Simulation summary

With DFT (LDA), we obtain for K3Ag3Bi2 [R-3m] a unit cell volume (hexagonal axes) of 690.9 Å³ and a number of atoms in the cell of 24. With DFT-r2SCAN, we obtain for AgBiP2S6 [P-1] (remark: it relaxed far from the starting structure) a unit cell volume of 461.8 Å³, a number of formula units Z of 2 and a volume per atom of 23.09 Å³. Calculations on HfTi2N2 [Immm] with DFT-r2SCAN yield a unit cell volume (Z = 2) of 123.0 Å³ and a volume per atom of 12.30 Å³. Calculations on WMo2C3 [Cm] with HSE12 yield a unit cell volume of 121.6 Å³ and a number of formula units Z of 2. Calculations on Er4FeGe [P4/mcc] with DFT-PBE yield a unit cell volume (Z = 2) of 289.0 Å³ and a volume per atom of 24.08 Å³. Calculations on ZnBe2Se3 [Cc] with r2SCAN+rVV10 yield a unit cell volume of 449.0 Å³ and a number of atoms in the cell of 24. Calculations on Na2LiS3 [Amm2] with PET-MAD-S 1.6 (machine-learned potential) yield a unit cell volume of 492.0 Å³, a number of formula units Z of 4 and a volume per atom of 20.50 Å³. Calculations on ThPdSiO [P4/nmm] with DFT-PBEsol yield a unit cell volume (8 atoms) of 133.4 Å³. Calculations on Ta2TiNb3W8Cr2 [Pm] with DFT-r2SCAN yield a unit cell volume of 255.2 Å³ and a number of formula units Z of 1. Calculations on rock-salt NaCl [Fm-3m] with DFT-r2SCAN yield a unit cell volume (Z = 4) of 173.3 Å³. With DFT (LDA), we obtain for alpha-cristobalite SiO2 [P41212] a unit cell volume (Z = 4) of 166.1 Å³. With MACE-MPA-0 (machine-learned potential), we obtain for geikielite (magnesium titanium trioxide) a unit cell volume (hexagonal axes, 30 atoms) of 319.1 Å³.